DFT results

Pr-Ni-Sn compound Pr2Ni2Sn (Immm, no. 71) by DFT (r2SCAN) → ρ(300 K) 57.0 uOhm cm
NiMoF6 (nickel molybdenum fluoride) (R-3, no. 148), +1.2% strain applied along the [0001] axis by DFT (r2SCAN) → mean atomic volume 12.6 Å3/atom
Pt3Bi2Se2 (platinum bismuth selenide) (I213, no. 199) by DFT (r2SCAN) → ε2 at 3 eV excluding the intraband (Drude) term 14, ε2 at 5 eV excluding the intraband (Drude) term 7.8
Zr-Pd-Pb compound ZrPdPb (F-43m, no. 216), with the lattice vectors of TiPdPb by DFT (PBEsol) → isotropic shear modulus μ (Hill approximation) 63.51 GPa, VRH Young's modulus 169.9 GPa, C11 251.4 GPa, C12 135.5 GPa, C44 67.53 GPa
Cs3PaS8 (cesium protactinium sulfide) (I-42m, no. 121) by r2SCAN+rVV10 shifted to the HSE06 gap → direct-transition absorption onset at α = 1 × 10⁴ cm⁻¹ 2.85 eV, calculated absorption onset energy minus bandgap 0.10 eV, direct-transition absorption onset at α = 10 × 10⁴ cm⁻¹ 2.95 eV, α_dir(589 nm) 0.00 per μm, limiting efficiency of a 0.5-micrometre-thick solar cell based on the direct absorption spectrum 6.2 %
LiCa2ReN4 (lithium calcium rhenium nitride) (P21/m, no. 11) by DFT (r2SCAN) → slope of Eg versus pressure -5.0 meV/GPa, calculated band gap volume deformation potential 0.47 eV, calculated volume deformation potential of the minimum direct band gap 0.15 eV, bulk modulus B 95.0 GPa
cubic Y2O3, pair made of Ge incorporated on the Y sublattice and N incorporated on the O sublattice (Ge(Y)–N(O)) by hybrid DFT (HSE06) (remark: some electrons of Ge_Y–N_O(-3) may be the host's own) → (2-/3-) triple acceptor level above the valence band 5.49 eV, (2-/3-) triple acceptor level below the conduction band 0.17 eV
La1 Lu1 O8 P2 (I-4m2, no. 119) by hybrid DFT (HSE06) → calculated E_gap 7.56 eV
Ga1 Ge1 Li1 S3 Se1 (P1, no. 1) by DFT (PBEsol) → enthalpy of formation -0.71 eV atom⁻¹
TaMoRuPt (Ama2) by DFT (PBEsol) → lowest optical-branch frequency at the BZ center (negative for an imaginary mode) 49.03 cm-1
Si2N2O (Cmc21), N on O's site next to a vacancy of O by hybrid DFT (HSE06) → (2+/1+) double donor level above the valence band 0.84 eV, (2+/1+) double donor level below the conduction band 5.76 eV, (1+/0) donor level above the valence band 1.87 eV, (1+/0) donor level below the conduction band 4.74 eV, (0/1-) acceptor level above the valence band 2.10 eV, (0/1-) acceptor level below the conduction band 4.51 eV
ordered ZnSiAs1.5P0.5 (C2, no. 5), vacant As site (Va(As)), 4c site (0.25, 0.76, 0.26) by hybrid DFT (HSE06) → (1+/0) donor level above the valence band 0.63 eV, (1+/0) donor level below the conduction band 1.16 eV, (0/1-) acceptor level above the valence band 0.73 eV, (0/1-) acceptor level below the conduction band 1.06 eV, (1-/2-) double acceptor level above the valence band 1.64 eV, (1-/2-) double acceptor level below the conduction band 0.15 eV
CsTbP4O12 (P21) by hybrid DFT (HSE06) (remark: 4f levels left out) → calculated Eg^dir 7.28 eV
Sc-Ag compound ScAg8 (I4/mmm, no. 139) by DFT (r2SCAN) → mean atomic volume 17.7 Å3/atom
U-Rh-Zn compound URh2Zn20 (Fd-3m, no. 227) by DFT (r2SCAN) → density of states at the Fermi level with spin-orbit coupling 0.31 per eV per atom
Co1 Cr1 I1 Li1 O6 (R3, no. 146) by DFT (r2SCAN) → largest local magnetic moment (spin contribution) 2.750 Bohr magnetons
Na2PdH6 (sodium palladium hydride) (Fm-3m, no. 225), +3% strain applied along the [001] axis by DFT (PBEsol) → lowest optical-branch frequency at the BZ center (negative for an imaginary mode) 134.5 cm-1, orientationally averaged electronic relative permittivity εr,∞ 3.601, long-wavelength refractive index n∞ averaged over polarisation directions 1.898, birefringence (ne − no) -0.005
C6H8O4 (P1, no. 1), at a pressure of 4 GPa by DFT (r2SCAN) (remark: doubtful: the cell's symmetry or starting geometry may have kept it from a lower structure) → orientationally averaged effective hole mass (harmonic average) 4.298 m₀
rutile MgF2, biaxially strained by -1% in the (001) plane by CHGNet 0.3.0 (machine-learned potential) → E(ε) − E(0) 1.070 meV per atom, mean in-plane stress (negative in compression) -1.581 GPa
LaCo2Al2B (lanthanum cobalt aluminum boride) (P4/mmm, no. 123) by DFT (r2SCAN) → saturation magnetization 0.20 T, spin polarization ratio at the Fermi level 25 %
B6 Ba3 F2 O11 (P21, no. 4) by DFT (r2SCAN) (remark: signs depend on the cell's orientation) → piezoelectric coefficient e14 0.07 C/m², piezoelectric coefficient e16 -0.21 C/m², piezoelectric coefficient e21 0.05 C/m², piezoelectric coefficient e22 0.02 C/m², piezoelectric coefficient e23 -0.16 C/m², piezoelectric coefficient e25 -0.04 C/m²
CaTiO3 (calcium titanium oxide) (Cmcm, no. 63), (010) slab, terminated by Ca2O2 over O, from the bulk band edges by DFT (r2SCAN) → surface electron affinity 1.71 eV
C2 Ga1 Sb1 Zr4 (P-6m2, no. 187) by DFT (r2SCAN) → single-crystal elastic constant C11 227 GPa, single-crystal elastic constant C12 96.8 GPa, single-crystal elastic constant C13 86.8 GPa, single-crystal elastic constant C33 239 GPa, single-crystal elastic constant C44 94.1 GPa
CsMgInF6 (Imma) by r2SCAN shifted to the HSE06 gap → index of refraction for a-polarized light (589 nm) 1.45, n (E ∥ b, λ = 589 nm) 1.44, RI at 589 nm (along c) 1.44
MoNiRu (P21/m) by DFT (r2SCAN) → plasma frequency 4.09 eV, rms band velocity at the Fermi level 3.25 ×10⁵ m/s, product of resistivity and mean free path 10.7 ×10⁻¹⁶ Ω m², minimum unscreened plasma frequency 3.73 eV, maximum plasma frequency 4.45 eV, ρ × λ (best axis) 9.86 ×10⁻¹⁶ Ω m²
Br2 Li4 O1 (I4/mmm, no. 139), biaxially strained by -1% in the (110) plane by revTPSS → mean atomic volume 14.2 Å3/atom
Ni2RhP (nickel rhodium phosphide) (Cmcm, no. 63) by DFT (r2SCAN) → absorption cross section per unit volume of a small sphere in water from 400 to 700 nm 18 μm²/μm³, absorption cross section per unit volume of a small sphere in water from 700 to 1350 nm 5.3 μm²/μm³
ordered Zr0.5Ti1.5Mn (P4/mmm, no. 123) by DFT (r2SCAN) → mean sphere-integrated spin moment per Mn atom 1.18 Bohr magnetons
β-Mo2N by r2SCAN+D3 → isotropic shear modulus 97.6 GPa, polycrystalline elastic modulus E 266 GPa, orientation-averaged Poisson's ratio 0.364, C11 586 GPa, C12 165 GPa, C13 253 GPa; vs experiment: Mo2N (fcc, Fm-3m): Young's modulus = 401 GPa (film, nanoindentation)
Mg3CrH8 (magnesium chromium hydride) (P212121, no. 19) by DFT (r2SCAN) → E_hull 0.0 meV per atom, crystal binding energy relative to isolated atoms 2.49 eV atom⁻¹, density 2.29 g/cm^3
ZnMn3O10 (zinc manganese oxide) (P1, no. 1) by r2SCAN+U+rVV10 → K/μ 1.60, compressional wave velocity 4.65 km/s, shear sound velocity 2.71 km/s, average acoustic velocity 3.01 km/s, Debye temperature (ΘD) 384 K, minimum lattice thermal conductivity 1.0 W/mK
film of ZrN (100) [Fm-3m] on CdGeAs2 (110) [I-42d] by r2SCAN+rVV10 with HSE06 band edges (remark: this method failed a lab check: a barrier's change between two metals on one substrate) → Ec − EF at the interface -0.12 eV, EF − Ev at the interface 0.58 eV